Simulation summary

trigonal anhydrous chrome alum in No. 147 by r2SCAN+U -> density 2.98 g/cm3
BiPtSe in P213 by GGA-PBEsol -> density 11.99 g/cm3, total density of states (TDOS) at E_F 0.46 per eV per atom
EuLuCuS3 in Cmcm by r²SCAN -> density 6.56 g/cm3, energy relative to competing phases -13 meV/atom, cohesion energy 5.12 eV per atom
tetragonal Sr2ZnN2 in No. 139 by r2SCAN+rVV10 -> density 4.76 g/cm3, energy relative to competing phases -149 meV/atom, cohesion energy 3.80 eV per atom
rhombohedral TlSO3F in No. 166 by rev-vdW-DF2 -> density 4.27 g/cm3, energy relative to competing phases 86 meV/atom
monoclinic Lu2B4O8(C2O4) in No. 5 by r²SCAN -> density 4.34 g/cm3, energy relative to competing phases 107 meV/atom, cohesion energy 6.66 eV per atom
cubic Li2IrSn in No. 216 by r²SCAN -> density 8.88 g/cm3, energy relative to competing phases -31 meV/atom, total density of states (TDOS) at E_F 0.37 per eV per atom
monoclinic Li4HgAs2 in No. 12 by r²SCAN -> density 5.19 g/cm3, cohesion energy 2.40 eV per atom
monoclinic Li2ThO3 in No. 15 by r²SCAN -> density 5.72 g/cm3, cohesion energy 5.84 eV per atom
triclinic ordered Te4I0.5Br0.5 in No. 1 by optB86b-vdW -> density 5.96 g/cm3
tetragonal LuCoZnGa4 in No. 123 by r²SCAN -> density 8.48 g/cm3, cohesion energy 3.53 eV per atom, total density of states (TDOS) at E_F 0.328 per eV per atom
TiSiSe in Pnma by r2SCAN+rVV10 -> density 5.27 g/cm3, energy relative to competing phases 191 meV/atom, cohesion energy 4.92 eV per atom, total density of states (TDOS) at E_F 0.24 per eV per atom
monoclinic Ba2CuPdO4 in No. 11 by r²SCAN -> density 6.24 g/cm3, energy relative to competing phases 30 meV/atom, cohesion energy 4.74 eV per atom
orthorhombic TiVSn in No. 62 by r²SCAN -> density 6.86 g/cm3, cohesion energy 4.39 eV per atom, total density of states (TDOS) at E_F 0.729 per eV per atom
tetragonal SrMgIn3 in No. 119 by r²SCAN -> density 5.43 g/cm3, energy relative to competing phases -17 meV/atom, cohesion energy 2.58 eV per atom, total density of states (TDOS) at E_F 0.23 per eV per atom
monoclinic NaYTc2O6 in No. 11 by r²SCAN -> density 5.86 g/cm3, energy relative to competing phases -4 meV/atom, cohesion energy 5.78 eV per atom
rhombohedral LuTaC2 in No. 166 by GGA-PBE -> density 12.59 g/cm3, energy relative to competing phases -119 meV/atom, cohesion energy 7.61 eV per atom, total density of states (TDOS) at E_F 0.16 per eV per atom
orthorhombic YPdGa in No. 62 by r²SCAN -> density 7.49 g/cm3, cohesion energy 4.63 eV per atom, total density of states (TDOS) at E_F 0.56 per eV per atom
NaSnN in P63mc by r²SCAN -> density 4.95 g/cm3, energy relative to competing phases 1 meV/atom, cohesion energy 3.22 eV per atom
hexagonal La3BN3F3 in No. 176 by r²SCAN -> density 5.83 g/cm3, energy relative to competing phases 1 meV/atom, cohesion energy 6.29 eV per atom
trigonal CdSnTeO6 in No. 149 by r²SCAN -> density 6.50 g/cm3, energy relative to competing phases 28 meV/atom, cohesion energy 4.05 eV per atom
orthorhombic SrZn in No. 63 by r²SCAN -> density 4.06 g/cm3, energy relative to competing phases -10 meV/atom, cohesion energy 1.83 eV per atom, total density of states (TDOS) at E_F 0.81 per eV per atom
tetragonal RbCrF4 in No. 127 by r2SCAN+rVV10 -> density 4.06 g/cm3, cohesion energy 4.53 eV per atom
tetragonal RbBe4As3 in No. 123 by r²SCAN -> density 3.99 g/cm3, cohesion energy 3.42 eV per atom